r2SCAN predicts that HoS3Sc (space group No. 62) has a frequency of the strongest IR mode of 240 1/cm, a maximum IR mode intensity of 674 km/mol, a total infrared intensity of 3583 km/mol and a largest ωLO among the polar modes of 404 1/cm.
r2SCAN predicts that InPt2Sr8 (space group No. 12) has a density of states at the Fermi level with spin-orbit coupling of 0.81 per eV per atom.
r2SCAN+U gives Cu2F8TlZr (space group No. 12) an E_form of -2.62 eV/atom.
HSE06 predicts that an O_i center in Bi5NO10 (space group No. 14) (remark: further charges may be stable) has a (0/2-) CTL above the VBM of 1.62 eV and a (0/2-) CTL below the CBM of 2.29 eV.
r2SCAN+rVV10 gives C4H14Cl2N2OV (space group C2/c) a conduction-band effective mass along c of 8.5 m₀.
PET-OMAD-S (machine-learned potential) predicts that stannite Ag2S4SnZn (-0.5% biaxial strain in the (110) plane) (remark: without LO-TO splitting) has a maximum zone-center phonon frequency (no LO-TO splitting) of 331 1/cm.
r2SCAN predicts that CoNi2P (space group No. 62) has a 3d-projected local density of states at the Fermi level per eV per cobalt atom of 0.50, a 3d-projected local density of states at the Fermi level per eV per nickel atom of 0.32 and a 3p-projected local density of states at the Fermi level per eV per phosphorus atom of 0.19.
r2SCAN predicts that InSb(P2O7)2 (space group Pna21) has a total (electronic + ionic) dielectric constant of 6.2.
HSE06 predicts that an As_Si center in BaF6Si (space group No. 166) (remark: further charges may be stable) has a (+/-) CTL above the VBM of 5.12 eV, a (+/-) CTL below the CBM of 5.05 eV, a (-/3-) CTL above the VBM of 8.75 eV and a (-/3-) CTL below the CBM of 1.42 eV.
r2SCAN with spin–orbit coupling predicts that AgFSeSn (space group No. 129) (remark: The undoped crystal's own electrons and holes change the coefficient by 10 μV/K or more up to 10¹⁸ per cm³ at 900 K, and the second set's often at heavier doping and lower temperature too. Those values hang on the gap, and on giving electrons and holes the same relaxation time. r2SCAN usually makes a gap too narrow. HSE06 gives these bands a gap of 1.60 eV) has an intrinsic thermopower at 600 K with a scattering rate proportional to the density of states of -493 uV/K and an intrinsic thermopower at 900 K with a scattering rate proportional to the density of states of -196 uV/K.
r2SCAN predicts that Ag2F6Tc (space group No. 136) has an E_form of -1.92 eV/atom.
HSE06 gives C18H24N6NiS4 (space group No. 5) a calculated smallest valence-to-conduction band separation at the same k-point of 2.92 eV and a calculated band gap with SOC of 2.84 eV.
r2SCAN+rVV10 with HSE06 band edges predicts that a S_i center in AgNbRb2S4 (space group No. 70) (in the growth that favours it most) (remark: further charges may be stable) has a midgap formation energy of 0.78 eV.
r2SCAN gives YMn2Al2C (space group P4/mmm) (no spin) a calculated E_gap of 0.00 eV.
r2SCAN+rVV10 with HSE06 band edges gives I4/mmm TiAl3(112) on a Cc Ga2S3(010) substrate (remark: this method failed a lab check: a barrier's change between two metals on one substrate) an n-SBH of 1.33 eV and a p-SBH of 1.65 eV.
r2SCAN with spin–orbit coupling predicts that As2LaP3 (space group No. 11) (remark: The undoped crystal's own electrons and holes change the coefficient by 10 μV/K or more up to 10²⁰ per cm³ at 300 K, up to 10²⁰ at 600 K and up to 10²⁰ at 900 K, and the second set's often at heavier doping and lower temperature too. Those values, of which some even have their sign reversed, hang on the overlap, and on giving electrons and holes the same relaxation time. r2SCAN can close a real gap. HSE06 gives these bands a gap of 0.09 eV) has an intrinsic thermopower at 300 K with a scattering rate proportional to the density of states of -33 uV/K and an intrinsic thermopower at 600 K with a scattering rate proportional to the density of states of -23 uV/K.
r2SCAN gives the (101) facet of LaPtZn3 (space group No. 63) (terminated by a half layer of LaPtZn, with Zn beneath) a work function of 3.41 eV.
r2SCAN predicts that AsCuO5Zn (space group No. 58) has a hole eff. mass (a direction) of 0.83 m₀, an effective mass of holes in the b direction of 4.1 m₀ and a hole effective mass along the c axis of 5.7 m₀.
r2SCAN gives CPd2V2 (space group No. 166) a magnetic polarization J of 0.066 T and a spin polarization P at the Fermi energy of 12 %.
PBEsol predicts that CaS4W (space group No. 88) (remark: doubtful) has a mean clamped-ion dielectric constant of 7.647 and a n∞ (orientational average) of 2.765.
r2SCAN+rVV10 gives Pm-3m LaSn3(100) on I4/mmm TiGa3(101) a work of separation (WoS) of 2.08 J m⁻², a shortest film–substrate distance of 2.68 Å and a contact potential of 0.06 eV.
HISS gives MgRuCoGe (space group F-43m) a density of states within about 0.4 eV of the Fermi energy of 0.241 states/eV per atom.
r2SCAN+rVV10 predicts that CaCl8Rb6 (space group No. 148) has a volume of 32.4 Å³/atom.
r2SCAN predicts that Hf2InNi2Sb (space group No. 122) has a bulk modulus of 136 GPa.